DFT results

With r²SCAN, we obtain for tetragonal Y5Ni2Al (I4/mcm) a ΔE_hull of 33 meV atom⁻¹, a cohesive energy (E_coh) of 4.49 eV per atom, a total density of states (TDOS) at E_F of 0.91 per eV per atom, a band value of the electronic specific heat coefficient of 17.04 mJ/(mol K²) and a density ρ of 5.06 g/cm³. With r2SCAN, harmonic, we obtain for MoSi2-type FeAl2 (I4/mmm) an upper-to-lower edge frequency ratio of the lowest phonon band gap (r2SCAN, 1 if no gap) of 1, a zero-point vibrational energy (ZPVE) from the r2SCAN meta-GGA of 54.2 meV atom⁻¹ and an entropy of lattice vibrations at 298 K at the r2SCAN level of 60.0 J/(mol K).